Simulation summary

amorphous N$_{40}$O$_{20}$Si$_{40}$, point defect C$_{Si}$ by HSE06 (remark: this method missed its lab check in oxides; a learned potential made the glass; only 2 of 6 sites gave a value) → σ[ε$_{vert}$(-2→-1) − E$_{VBM}$] over sites 0.24 eV